{"formula": "green phase BaHo2CuO5", "xc": "r²SCAN", "net non-4f magnetic moment [μB per formula unit]": 0.00}